First-principles data

When the P_Si–P_Si complex in beta-trisilicon tetranitride is calculated with HSE06 (remark: P_Si–P_Si(-6) may not be converged; some electrons of P_Si–P_Si(-6) may be the host's own), the net spin moment (charge -6) is 0 μB.
We ran HSE06 on the Al_Ga–C_Ga complex in gallium mononitride and found that its net spin moment (charge +2) is 1 μB and its net spin moment (charge +1) is 0 μB.
When the Be_Ga–V_Ga complex in CuAu-type In0.5Ga0.5As (compositionally ordered alloy) is calculated with HSE06 (remark: Be_Ga–v_Ga(-1) can rearrange into a lower defect; Be_Ga–v_Ga can rearrange into a lower defect), the net spin moment (charge -1) is 1 μB.
When C on O's site next to Mg on Ga's site in beta-Ga2O3 in C2/m is calculated with HSE06, the net spin moment (charge +2) is 1 μB, the net spin moment (charge 0) is 1 μB, the net spin moment (charge -1) is 0 μB and the net spin moment (charge -2) is 1 μB.
When the C_Si–S_O complex in alpha-quartz silicon(IV) oxide in P3221 is calculated with HSE06 (remark: C_Si–S_O can rearrange into a lower defect), the net spin moment (charge +1) is 1 μB, the net spin moment (charge 0) is 0 μB and the net spin moment (charge -1) is 1 μB.
When the V_Zr–H_i complex in ordered Hf0.5Zr0.5O2 in Pc (compositionally ordered alloy) is calculated with HSE06 (remark: the host may rearrange around v_Zr–H_i(+2); a lower state of v_Zr–H_i(+2) may be missing), the net spin moment (charge +2) is 1 μB.
We ran HSE06 on Mg on Cu's site next to interstitial H in Cu2O in Pn-3m (remark: the host may rearrange around Mg_Cu–H_i(+1)) and found that its net spin moment (charge +1) is 1 μB.
When the B_Mg defect in magnesium monoxide is calculated with HSE06 (remark: some electrons of B_Mg(-2) may be the host's own), the net spin moment (charge -2) is 1 μB.
We ran HSE06 on the Al_Si–F_O complex in zircon-type hafnium(IV) silicate (remark: Al_Si–F_O(-2) has rearranged away from the named sites; the host may rearrange around Al_Si–F_O(-2)) and found that its net spin moment (charge -2) is 0 μB.
We ran HSE06 on Si on Y's site next to interstitial O in cubic Y2O3 in Ia-3 (remark: the host may rearrange around Si_Y–O_i(+3)) and found that its net spin moment (charge +3) is 0 μB.
We ran HSE06 on the F_O–Si_Al complex in rhombohedral perovskite lanthanum aluminum oxide and found that its net spin moment (charge +2) is 0 μB.
When the Zr_In–H_i complex in bixbyite indium sesquioxide is calculated with HSE06, the net spin moment (charge +2) is 0 μB.
We ran HSE06 on the N_O–F_i complex in monoclinic zirconium oxide in P21/c (remark: N_O–F_i can rearrange into a lower defect) and found that its net spin moment (charge -2) is 0 μB.
We ran HSE06 on the C_N–Si_B complex in c-boron nitride and found that its net spin moment (charge +1) is 1 μB and its net spin moment (charge 0) is 0 μB.
When the Sn_In defect in indium gallium zinc oxide in P2/m (compositionally ordered alloy) is calculated with HSE06, the net spin moment (charge +1) is 0 μB.
We ran HSE06 on the Al_Ge–Ga_Ge complex in germanium and found that its net spin moment (charge -2) is 0 μB.
When the Mg_Hf–Mg_Hf complex in monoclinic hafnium dioxide in P21/c is calculated with HSE06 (remark: the host may rearrange around Mg_Hf–Mg_Hf(+1); a lower state of Mg_Hf–Mg_Hf(+1) may be missing), the net spin moment (charge +1) is 1 μB.
We ran HSE06 on the Ca_Al–Ga_Al complex in corundum (aluminium oxide) and found that its net spin moment (charge +1) is 2 μB, its net spin moment (charge 0) is 1 μB and its net spin moment (charge -1) is 0 μB.
When the Mg_Si–N_C complex in 4H-carborundum in P63mc is calculated with HSE06, the net spin moment (charge +1) is 2 μB, the net spin moment (charge 0) is 1 μB and the net spin moment (charge -1) is 0 μB.
When the Sb_Si–Si_i complex in elemental silicon is calculated with HSE06 (remark: Sb_Si–Si_i(+1) is lower with its parts further apart), the net spin moment (charge +1) is 0 μB.